Within r2SCAN, a Bi2 O9 Ra4(012̄) slab [P1̄] (remark: perhaps lowered by a distortion) is found to have a surface energy of 0.75 J/m².

Within r2SCAN+rVV10 with HSE06 band edges, single-layer MoSSe (S side down)/palladium (111) (remark: this method failed a lab check: a barrier's change between two contacts, against spectra) is found to have an electron barrier of 0.766 eV and a hole barrier of 1.18 eV.

La2Ni15Rh2 [R-3m] was studied in r2SCAN, where its formation energy equals -0.14 eV per atom.

Within r2SCAN+rVV10, amorphous SiO₀.₆₉N₀.₈₈ (remark: a learned potential made the glass) is found to have a density of 2.87 g/cm³.

Ge1 Ni3 Si2 Ti3 [P6̄2m] was studied in OFR2, where its formation energy equals -0.76 eV per atom.

Within r2SCAN+rVV10, Br32 Cd17 [R3̄m] is found to have a magnetic moment of 0.00 μB per atom.

Within HSE06, Eu incorporated on the Si site in amorphous N₄₀O₂₀Si₄₀ (remark: this method failed its lab check in oxides; a learned potential made the glass) is found to have a standard deviation over sites of the transition level above valence band (-1/-2) of 0.49 eV.

Within r2SCAN, Ge2 Mn2 Tm1 [I4/mmm] is found to have an elastic constant (C11) of 151 GPa, an elastic constant (C12) of 54.6 GPa, an elastic constant (C13) of 52.4 GPa, an elastic constant (C33) of 163 GPa, an elastic constant (C44) of 45.4 GPa and an elastic constant (C66) of 47.0 GPa.